Calculated properties

VO2Te in C2/m by r2SCAN+U => ħω_p (intraband, unscreened) 5.67 eV, minimum unscreened plasma energy over polarizations 1.44 eV, first (lowest) plasmon energy 10.57 eV, plasmonic figure of merit −ε′/ε″ at 633 nm 1.1, percentage of solar radiation absorbed by an opaque slab 38 %
AgZn2Al in Pmm2 by DFT (r2SCAN) => Vzz at the Ag nucleus 1.58 ×10²¹ V/m², Ag-site field-gradient asymmetry parameter 0.09, Vzz at the Al nucleus -0.14 ×10²¹ V/m², Al-site field-gradient asymmetry parameter 0.61, absolute value of eQV_zz/h at the aluminum nucleus 0.489 MHz, position of the highest-frequency peak in the aluminum NQR spectrum 0.138 MHz
NaLiZn2H6 in C2/c by DFT (r2SCAN) => formation energy -0.15 eV/atom
alpha-P3N5 in C2/c, interstitial H, in the growth that favours it most by r2SCAN with HSE06 band edges => energy of formation for net charge +1 with the electron chemical potential at the VBM -1.02 eV, energy of formation for net charge -1 with the electron chemical potential at the VBM 4.01 eV